r²SCAN+U run on Ba3MnTa2O9 (P-3m1) finished: K/μ = 1.84, longitudinal wave velocity = 5.76 km s⁻¹, transverse wave speed c_T = 3.23 km s⁻¹, average speed of sound = 3.59 km s⁻¹, T_D = 443 K, minimum phonon thermal conductivity = 1.2 W/m-K
r²SCAN run on L10 NiPt finished: bulk modulus B = 234 GPa
G0W0 from r²SCAN run on Cu2Si2As3P (Pmn21), start: r²SCAN finished: inelastic lifetime τ of 2 eV electrons in the G0W0 approximation = 21.4 fs, electron IMFP at 2 eV (G0W0) = 8.2 nm, G0W0 hole lifetime at 2 eV = 2.8 fs, hole IMFP at 2 eV (G0W0) = 0.7 nm, electron IMFP at 5 eV (G0W0) = 1.3 nm
r²SCAN run on Ca2Ni2Zn15 (R-3m) finished: product of resistivity and electron mean free path along the least favourable axis = 20.1 ×10⁻¹⁶ Ω m²
r²SCAN run on CoGaSn (#216) finished: average energy of a set of vacancies = 0.36 eV
r²SCAN+rVV10 with HSE06 band edges run on I41/a BaWO4(001) on Fd-3m Ge(100) finished: barrier height for holes going from BaWO4 to Ge = -4.80 eV, barrier height for electrons going from Ge to BaWO4 = 0.740 eV
LDA run on ordered Ge0.25Si0.75 (#63), (001) in-plane biaxial strain of -1.5% finished: calculated energy gap = 0.17 eV
r²SCAN + SOC run on LuInF6 (Fm-3m) finished: r²SCAN energy gap with spin-orbit interaction = 5.13 eV
r²SCAN run on LaHg2 (#191) finished: logarithmic volume derivative of the magnetic moment = -2.15, modulus of hydrostatic compression = 52.7 GPa
r²SCAN+rVV10 run on SbPF6 (#6) (remark: has imaginary modes; without LO-TO splitting) finished: highest Γ-point phonon frequency = 817 cm⁻¹
r²SCAN run on TaCo3In2 (#123) finished: unsigned on-site spin magnetic moment (Co, w/ SOC) = 1.14 μB
r²SCAN run on MnFe6Ga6 (#71) finished: elastic stiffness C44 = 44.3 GPa, elastic stiffness C55 = 80.3 GPa, elastic stiffness C66 = 45.5 GPa
B1WC run on Lu2Sc2S3O4 (#38) (remark: doubtful: it includes the strain energy of another functional's geometry) finished: E_mix (ref. Lu4S3O4 and Sc4S3O4, both Amm2) = -2.472 meV atom⁻¹
r²SCAN+U run on Ba3Fe2ZrO9 (#164) finished: bulk modulus B = 150 GPa
r²SCAN+U run on Cs2MgVF6 (#225) finished: magnetic moment at the V site = 2.35 μB
r²SCAN run on Hf2In5 (#127) finished: plasma frequency = 3.4 eV, RMS Fermi speed = 0.49 ×10⁶ m/s, density of states at the Fermi level for both spins = 0.44 per eV per atom, Eliashberg coupling constant λ = 0.28, λ_tr = 0.30, median phonon energy weighted by α_tr²F(ω)/ω = 13 meV